Calculated properties

With HSE06, we obtain for Hg2MnF8 (C2/m) a calculated bandgap of 3.65 eV. Calculations on La5Ag2C2 (Pbam) with r2SCAN yield a ρ × λ (worst axis) of 38.4 ×10⁻¹⁶ Ω m² and a current spin polarization of -1 %. Calculations on SrLaPd10 (Pmmm) with r2SCAN yield a ρ × λ (worst axis) of 18.7 ×10⁻¹⁶ Ω m². Calculations on VCo3Ni2 (C2/m) with PET-OMat-S (machine-learned potential) yield a cell volume per atom of 11.0 A^3/atom. With r2SCAN, we obtain for HgCrPoO6 (C2/c) an EFG tensor eigenvalue Vzz for Cr of -1.24 ×10²¹ V/m², a Cr quadrupolar coupling constant CQ (absolute value) of 4.51 MHz, a frequency of the uppermost Cr NQR line of 2.26 MHz and an EFG tensor eigenvalue Vzz for Po of 30.2 ×10²¹ V/m². Calculations on CuScSnSeS2 (Cmcm) with r2SCAN yield a volumetric mass density of 4.97 g/cc. Calculations on YZr3Ru4 (R-3m) with r2SCAN yield a mean Bader effective charge QB of Y of 1.54 e, a mean Bader effective charge QB of Zr of 1.55 e and a mean Bader effective charge QB of Ru of -1.54 e. With r2SCAN, we obtain for Sr4Ga(CN2)N3 (P21/c) a number of 4s electrons per gallium atom in filled states of 0.9, a band center ε_4s − E_VBM of occupied Ga states of -7.29 eV, a number of 4p electrons per gallium atom in filled states of 1.4, a band center ε_4p − E_VBM of occupied Ga states of -3.70 eV, a number of 2p electrons per carbon atom in filled states of 2.0 and a band center ε_2p − E_VBM of occupied C states of -6.70 eV. Calculations on Cs3Li2UBr9 (P-3m1) with r2SCAN+U yield a depth of the other spin channel's band edge below the valence band maximum of 0.16 eV and a spin splitting between the conduction band edges of 1.02 eV. With r2SCAN+rVV10, we obtain for Ba3LaBiS6 (R-3c) (at 600 K) an a-axis κph within one 100 nm crystallite of 0.63 W/m·K, a κL ∥ b (within one 100 nm grain) of 0.63 W/m·K and a grain-interior phonon thermal conductivity parallel to c at 100 nm grain size of 0.90 W/m·K. Calculations on Fe2Ni8Rh (C2/m) with r2SCAN yield a ρ × λ (worst axis) of 12.9 ×10⁻¹⁶ Ω m² and a current spin polarization of 72 %. Calculations on ordered Ga1.5Al0.5NAs (P3m1) with MN15-L yield a DOS within ~0.2 eV of EF of 0.095 states/eV per atom. Calculations on La3Bi6SbAs2 (C2/m) (+1% biaxial strain in the (010) plane) with r2SCAN yield a cell volume per atom of 29.6 A^3/atom. Calculations on Ru3Ge4As3 (332) (Im-3m) with r2SCAN yield a surface energy of 1.21 J/m^2. With r2SCAN, we obtain for C (C2/m) (+1% uniaxial strain along [100]) an electron effective mass m* of 0.43 m_0. In experiments on unstrained C (diamond, Fd-3m), the electron mass is 0.386 m_e (single crystal, conductivity, time-resolved cyclotron resonance). Calculations on NaBaAgSnTe3S (P1) with HSE06 (remark: doubtful: it includes the strain energy of another functional's geometry) yield a mixing energy relative to NaBaAgSnS4 and NaBaAgSnTe4 in the I-4 structure of 15.05 meV atom⁻¹. Calculations on Ta3Pd2 (I4/mmm) with r2SCAN yield a bulk modulus B of 212 GPa. With r2SCAN, we obtain for Mg3NiAl3Si2 (P-62m) a bulk modulus B of 88 GPa. With HSE06, we obtain for MgAl2SiN4 (Pc) a calculated bandgap of 5.45 eV. Calculations on Y3Ru3Zn8 (Immm) with r2SCAN yield a cell volume per atom of 17.2 A^3/atom. Calculations on ordered Sc0.25In0.5Al0.25N (C2/m) with PBEsol yield a cell volume per atom of 11.2 A^3/atom. With r2SCAN, we obtain for ZnGeTeO6 (P312) an ion-clamped dielectric constant (r²SCAN) of 4.03. With r2SCAN+rVV10, we obtain for RuAl(110)/BaZrO3(110), fit 2 a smallest cross-interface atomic separation of 1.87 Å and an interface dipole potential of 1.79 eV. With MGGAC, we obtain for Fe2Pt (C2/m) (at 6 GPa) a magnetic moment of 2.06 μB/atom.